First-principles data

Na3Pu3VS8 in R-3m by r2SCAN => mean energy of the filled sulfur 3p states measured from the Fermi level -3.01 eV
MnFe2Sb2(PO4)6 in R-3 by r2SCAN+U => effective mass of conduction electrons within the a–b plane 32 m₀, electron effective mass along [001] 22 m₀
CrRu5Ga4 in P4/mmm by r2SCAN => G-modulus 112 GPa, elastic modulus 288 GPa, Poisson's ratio σ 0.29, volumetric mass density 10.4 g/cm^3, modulus of hydrostatic compression 227 GPa, universal elastic anisotropy (AU) 0.21
Cs2Na2PuS4 in C2/m by r2SCAN+rVV10 => electron m* (∥ b) 29 m₀, electron effective mass along a direction 12° from [101] 33 m₀
GaSiAs in Imm2, (010) surface by r2SCAN => surface ionization energy 5.06 eV
TaMnSi in Pnma, (013) surface by r2SCAN => surface formation energy 2.61 J m⁻²
ScPt2Zn in P4/mmm by optB88-vdW => V/N 16.3 Å3/atom
Cu2In2STe3 in C2 by PBEsol0+SOC => V/N 27.0 Å3/atom
LaPdIn5 in P4/mmm by r2SCAN => V/N 24.7 Å3/atom
ZnCd3Sb8 in P1 by PBEsol+D3(BJ) (remark: doubtful: it includes the strain energy of another functional's geometry) => ZnSb2–CdSb2 mixing energy (Pna21 endmembers as reference) 4.489 meV/atom
Y2RhIrGa2 in Pmc21 by r2SCAN => interband ε2 at 0.5 eV 44, interband ε2 at 0.75 eV 37, interband ε2 at 1 eV 28, interband ε2 at 1.25 eV 23, interband ε2 at 1.5 eV 20, interband ε2 at 2 eV 18
Ca3NF3 in Pm-3m, (310) surface by r2SCAN+rVV10 => surface formation energy 0.97 J m⁻²
Ti2Pt2Ni2InAl in P-4m2, at 3 GPa by r2SCAN (remark: without LO-TO splitting) => highest optical phonon frequency at Γ 336 1/cm
NbPt2 in Immm by r2SCAN => lowest optical phonon frequency at Γ (imaginary shown as negative) 104.8 1/cm
NaNi3O6 in I41/amd by r2SCAN+U+rVV10 => E_f -0.93 eV atom⁻¹
BiCuS2 in Pm by HSE06 => theoretical bandgap 1.03 eV; vs measured: BiCuS2 (Pnma): band gap = 1.65 eV
TiIr4Al5 in P4/mmm by PBEsol+DMFT => max. long-lived d moment (PM state) 0.288 μ_B, max. instantaneous d moment 1.649 μ_B, mass enhancement m*/m 1.169
Rb2TeO2F4 in I4/m by r2SCAN => εs 4.9
Si(SeO3)2 in P21/c, at a temperature of 300 K by r2SCAN => phonon thermal conductivity along the a axis 18 W/(m·K), phonon thermal conductivity along b 8.7 W/(m·K), lattice part of the thermal conductivity along c 14 W/(m·K)
Na2AgTlF6 in R3, biaxial ε∥ = -3%, (11-20) plane by PBEsol => conduction-band effective mass 0.57 m₀
Ca2ZnP in Amm2 by r2SCAN => real relative permittivity (n² − k²) at 633 nm 13, ε2 at 633 nm 8.7
Ti4SiN2 in Cmcm by r2SCAN => Tc with μ* = 0.10 1.4 K, Tc with μ* = 0.16 0.19 K
Sr4V3O10 in I4/mmm, (001) surface, top layer O, then Sr by r2SCAN => electron work function 1.87 eV
TaFe2P2 in P-3m1 by PBEsol => V/N 12.9 Å3/atom